TiAlBO5 (P-1, no. 2) was studied in r2SCAN+U, harmonic, where its lattice vibrational entropy at 298 K from r²SCAN+U harmonic phonons equals 92.8 J/(mol K), its r2SCAN+U frequency of the lowest cell-doubling zone-boundary phonon (imaginary modes listed as negative) equals 71 cm^-1, its ω_upper/ω_lower of the lowest-lying phonon gap (r2SCAN+U, 1 if none) equals 1, its r2SCAN+U maximum zone-center phonon frequency without the nonanalytic correction equals 1004 cm^-1, its lowest phonon frequency ω_min in r2SCAN+U (negative if imaginary, otherwise set to 0) equals 0 cm^-1 and its minimum Γ-point optical phonon frequency using r2SCAN with a Hubbard U correction (imaginary modes negative) equals 91 cm^-1.

Cr2Mn3Ge3O12 (Ia-3d, no. 230) was studied in harmonic phonons (r2SCAN+U, with PBEsol+U's Born charges), where its lattice vibrational entropy at 298 K from r²SCAN+U harmonic phonons equals 374 J/(mol K), its CV at 298 K (harmonic, r²SCAN+U) equals 372 J/(mol K), its r2SCAN+U frequency of the lowest cell-doubling zone-boundary phonon (imaginary modes listed as negative) equals 63 cm^-1, its ω_upper/ω_lower of the lowest-lying phonon gap (r2SCAN+U, 1 if none) equals 1.15, its r2SCAN+U maximum zone-center phonon frequency without the nonanalytic correction equals 845 cm^-1 and its lowest phonon frequency ω_min in r2SCAN+U (negative if imaginary, otherwise set to 0) equals 0 cm^-1.